With rSCAN, we obtain for rock-salt RbF (Fm-3m) (at 1 GPa) (remark: doubtful) a hole mass (harmonic mean over directions) of 2.659 m_e.

Calculations on hexagonal CsVCl3 with DFT (PBE) yield a largest atomic moment of 2.27 μB, a magnetisation of 0.00 T and a lead of parallel spins over the best other order of -197 meV per magnetic atom. Measurements on it find an ordered moment of 1.9 μB (CsNiCl3 type, single crystal, for V, extrapolated to 0 K).

Calculations on chalcopyrite ZnSiAs2 with r²SCAN+rVV10 yield a density of 4.75 g/cm³, an energy above competing phases of -111 meV/atom and a cohesive energy of 3.42 eV/atom. As measured, ZnSiAs2 (I-42d) has a density of 4.7 g/cm³ (chalcopyrite).

Calculations on tetragonal YScSbF (No. 139) with r²SCAN+rVV10 yield a density of 5.62 g/cm³, a cohesive energy of 5.15 eV/atom and a states at Fermi level of 0.276 per eV per atom.

Calculations on tetragonal Hf2NbCN2 (No. 107) with DFT (PBEsol) yield a volume of 11 Å³/atom.

Calculations on rhombohedral NaSnS2 (No. 166) with r²SCAN, from the optical spectrum yield a plasma energy of the free electrons of 3.06 eV.

Calculations on orthorhombic Sc2MgCu2 (No. 65) with r2SCAN meta-GGA yield a volume of 19 Å³/atom.

Calculations on tetragonal Cs2(N3)Cl (No. 139) (gap: HSE06) with the Bethe-Salpeter equation (on r²SCAN's bands) yield a binding energy of the lowest singlet exciton by the Bethe-Salpeter equation of 3.137 eV, a height of the first bright exciton above the lowest singlet of 2488 meV and a height of the lowest singlet exciton above the lowest triplet of 1076.9 meV.

With r2SCAN meta-GGA, we obtain for KReO4 (P21/m) a computed least direct gap of 4.68 eV.

Calculations on rhombohedral BaLa2Th2O8 (No. 166) with r2SCAN meta-GGA (remark: without LO-TO splitting) yield a highest zone-center phonon of 547 cm-1.

Calculations on a sheet of SnPtS4 (C2/m) (1 layer) with DFT-LDA yield a cleavage energy of 0.3 J/m2.

Calculations on trigonal PtNi2Cu (No. 156) with rSCAN yield a density of states within about 0.4 eV of the Fermi level of 1.003 states/eV per atom, a spin polarisation near the Fermi level of -66.15 % and a largest spin moment on one atom of 0.813 μB.